| compound | symmetry | system | functional | remark | result |
|---|---|---|---|---|---|
| Se0.61Ge0.27As0.12 glass | - | - | r2SCAN | a learned potential made the glass | low-frequency dielectric constant 10.468 |
| triclinic ZnCl2·3H2O | P-1, triclinic | - | r2SCAN+rVV10 | - | energy separation between the two highest valence bands 0.07 eV |
| orthorhombic Rb2PdBr2Cl2 | Cmmm, orthorhombic | - | r2SCAN+rVV10 | - | ΔE_f -1.50 eV per atom |
| La2BiS | P63/mmc | (10-11) surface | r2SCAN | - | surface energy σ 0.75 J m-2 |
| cubic Ra2MgPoO6 | Fm-3m, cubic | - | r2SCAN + spin-orbit coupling | - | spin splitting of the valence band 0.00 meV; spin-splitting parameter α of the valence band 0.00 eV Å; conduction-band spin splitting 0.00 meV; coefficient α of the linear-in-k spin splitting in the conduction band 0.00 eV Å |
| tetragonal LaUZn2Sb2O2 | P4mm, tetragonal | - | r2SCAN | - | U-site μ_spin magnitude (incl. SOC) 2.12 μB |
| orthorhombic CaLaSi2 | Cmcm, orthorhombic | - | r2SCAN | - | elastic stiffness constant C11 118 GPa; elastic stiffness constant C12 36.0 GPa; elastic stiffness constant C13 49.3 GPa; elastic stiffness constant C22 71.0 GPa; elastic stiffness constant C23 20.6 GPa; elastic stiffness constant C33 146 GPa |
| orthorhombic LiBH4 | Pnma, orthorhombic | interchange of one B atom and one Li atom, charge: 0 | r2SCAN | ends as another defect, in which an exchanged atom lies far from the site that it was given | formation energy of a pair of neighbouring anti-site defects 2.40 eV |